First-principles data

1. hexagonal NaIF2 (P63/mmc): PBEsol+D3(BJ) computed minimum direct energy gap 0.198 eV
2. monoclinic InBa2Te4 (P21/m), neutral indium vacancy (V_{In}), relative to the pure elements, supercell of 28 atoms: GGA-PBEsol (remark: doubtful: the k-mesh, or the interpolation on it, may be too coarse) formation enthalpy 2.67 eV
3. Mg2PtSi2 (P4/mbm): r²SCAN ρ × λ (worst axis) 38.7 ×10⁻¹⁶ Ω m²
4. orthorhombic Al3VTi2 (Cmmm): r²SCAN (remark: metallic, and in good metals electrons carry most of the heat) bulk/shear modulus ratio 1.53, longitudinal wave velocity 7.24 km/s, sound velocity vT (shear mode) 4.28 km/s, average sound velocity 4.74 km/s, ΘD 564 K, lower limit of lattice thermal conductivity 1.4 W/mK
5. La3CoAl3Ge2 (P-62m): r²SCAN mean Bader atomic volume of lanthanum 22.5 Å³, mean Bader atomic volume of cobalt 21.6 Å³, mean Bader atomic volume of aluminum 17.5 Å³, mean Bader atomic volume of germanium 28.9 Å³
6. rhombohedral ZnMnC2O6 (R-3), at T = 300 K: r2SCAN+U frequency ω at which the normalized cumulative κL of 100 nm grains reaches 50% 102 cm⁻¹, frequency ω at which the normalized cumulative κL of 100 nm grains reaches 90% 234 cm⁻¹
7. Li4RhOsO6 (C2): r²SCAN absolute local spin moment on Os including SOC 1.33 Bohr magnetons
8. monoclinic WBaN3 (C2/m): r²SCAN electron effective mass along [010] 1.1 m0, electron m* at 13° relative to [10−1] 11 m0, electron m* at 28° relative to [101] 21 m0
9. monoclinic CrLi5O4 (P2/m): r2SCAN+U average volume per atom 8.1 Å³/atom
10. hexagonal Co (P6/mmm): r2SCAN+SOC μ₀M_spin 1.91 T; vs experiment: Co (hcp, P63/mmc): saturation magnetisation 1.82 T
11. K0.5Ag0.5NbO3/La0.5Bi0.5GaO3, coherently strained to (001)-oriented La0.5Bi0.5GaO3: a dielectric-dependent hybrid+SOC valence band offset ΔEv (positive if lower in La0.5Bi0.5GaO3) -0.108 eV, computed bandgap of K0.5Ag0.5NbO3 2.511 eV, computed bandgap of La0.5Bi0.5GaO3 4.082 eV
12. rhombohedral GaCu2AuSc4 (R-3m): MACE-MPA-0 (machine-learned potential) elastic stiffness coefficient c44 39.07 GPa, VRH Poisson's ratio 0.267, polycrystalline longitudinal sound velocity 4.577 km/s, shear sound speed (polycrystalline) 2.579 km/s, Debye characteristic temperature from elastic data 323.7 K
13. rhombohedral GaCr2C(11-20) surface (R-3m), film 5.7 angstroms in thickness: HSE (remark: doubtful) work function 4.25 eV
14. ThCr2Si2-type Ir2TbSi2: r²SCAN median phonon energy weighted by contribution to the resistivity at 77 K 13 meV
15. Er2SnI2 (R-3m), (0001) surface: HSE06, as a correction to r2SCAN+rVV10 (remark: 4f levels left out) surface HSE06 ionisation potential (IP) 4.12 eV, depth of the HSE06 conduction band edge below the vacuum level at the most stable surface 3.91 eV
16. K3BiNp2Se6 (C2/m): r2SCAN+rVV10 ΔE to next VB (same spin) 0.00 eV